We ran r2SCAN, harmonic on SnLa2BaTe2 in P-3m1, No. 164 and found that its ratio of the lowest phonon gap's upper edge to its lower (1 if there is no gap) by r2SCAN is 1, its zero-point energy by r2SCAN is 16.9 meV per atom and its vibrational entropy at 298 K by r2SCAN is 280.8 J/(mol K).
When α-AlAsO4 is calculated with r2SCAN, harmonic, the ratio of the lowest phonon gap's upper edge to its lower (1 if there is no gap) by r2SCAN is 1.09, the zero-point energy by r2SCAN is 86.6 meV per atom and the vibrational entropy at 298 K by r2SCAN is 105.0 J/(mol K).